Calculated properties

[r2SCAN] Sc4Ti2Cu8Be12Zn3 (I4/mmm): cell volume = 699.5 Å³, number of formula units Z = 2
[OFR2] HfTaN2 (Pbcm): cell volume (16 atoms) = 176.0 Å³
[vdW-DF-cx] MnP-type nickel monosilicide (Pnma): cell volume = 95.60 Å³, number of formula units Z = 4
[PET-OMAD-S (machine-learned potential)] W2ReO9 (Cmmm): cell volume (Z = 2) = 357.2 Å³
[HSE06] KGd4O2N3 (R-3m): cell volume (hexagonal axes) = 478.5 Å³, number of atoms in the cell = 30
[r2SCAN] Zr2CrMnCo2 (Cmcm) (remark: doubtful: it relaxed to a cell whose proportions differ from the given one's by over 8%): cell volume (Z = 4) = 363.2 Å³
[rVV10] SrCdO2 (P4/mmm): cell volume (Z = 1) = 62.35 Å³
[r2SCAN] LiHSe (Ama2): cell volume (12 atoms) = 218.4 Å³
[PET-OMat-S (machine-learned potential)] HfNbAg (P4/nmm): cell volume (Z = 2) = 114.9 Å³
[r2SCAN] Mo6Ru3PtN2 (R32): cell volume (hexagonal axes, 72 atoms) = 946.8 Å³
[PBEsol] VAs2 (vanadium diarsenide) (I4/mmm): cell volume (6 atoms) = 89.04 Å³
[CHGNet 0.3.0 (machine-learned potential)] RuNi3Si4 (Pm): cell volume (Z = 1) = 100.8 Å³
[PBEsol] SrCaF4 (P4/mmm): cell volume = 87.49 Å³, number of formula units Z = 1, volume per atom = 14.58 Å³
[HSE06] Rb2SrO2 (R-3m): cell volume (hexagonal axes, Z = 3) = 400.2 Å³
[r2SCAN+rVV10] La2Pd2S5 (P21/m): cell volume (18 atoms) = 395.5 Å³
[PBEsol] TiVO4 (I-4m2): cell volume = 131.4 Å³, number of atoms in the cell = 12, volume per atom = 10.95 Å³
[r2SCAN+rVV10] K3YU2Se6 (C2/m): cell volume = 716.9 Å³, number of atoms in the cell = 24
[r2SCAN] NiAl3 (nickel trialuminide) (R-3m): cell volume (hexagonal axes) = 168.8 Å³, number of formula units Z = 3, volume per atom = 14.07 Å³
[SevenNet-l3i5 (machine-learned potential)] Li2AlF6 (P-3m1): cell volume (9 atoms) = 165.6 Å³
[MACE-MPA-0 (machine-learned potential)] LiFeNO4 (Pnma) (remark: not the ground state): cell volume = 272.6 Å³, number of atoms in the cell = 28
[r2SCAN] monoclinic gadolinium molybdate: cell volume = 935.0 Å³, number of atoms in the cell = 68
[PBE] pseudobrookite-type cobalt dititanate: cell volume (32 atoms) = 370.6 Å³
[PBEsol] CdCu8 (I4/mmm): cell volume = 219.6 Å³, number of formula units Z = 2
[PET-OMat-S (machine-learned potential)] ZrVSi2 (Cmmm): cell volume = 124.9 Å³, number of atoms in the cell = 8
[PBEsol] Pb2SSe (R-3m): cell volume (hexagonal axes) = 648.3 Å³, number of formula units Z = 6, volume per atom = 27.01 Å³
[PBEsol] La2GaAl5 (Amm2): cell volume = 344.2 Å³, number of formula units Z = 2
[r2SCAN] Cu4Si (I4/m): cell volume = 115.8 Å³, number of atoms in the cell = 10
[r2SCAN] HfTi2AlN (Cmcm): cell volume = 295.1 Å³, number of atoms in the cell = 20
[LDA] MgCdSSe (Pmm2): cell volume = 97.58 Å³, number of formula units Z = 1, volume per atom = 24.40 Å³
[TM] Zr3WIn2C2 (P3m1): cell volume (8 atoms) = 135.7 Å³, volume per atom = 16.96 Å³
[PET-OMat-S (machine-learned potential)] La4Zr3ScBi2Sb2 (C2): cell volume = 696.5 Å³, number of atoms in the cell = 24
[rev-vdW-DF2] IrTe2 (iridium ditelluride) (P-3m1): cell volume = 76.09 Å³, number of formula units Z = 1, volume per atom = 25.36 Å³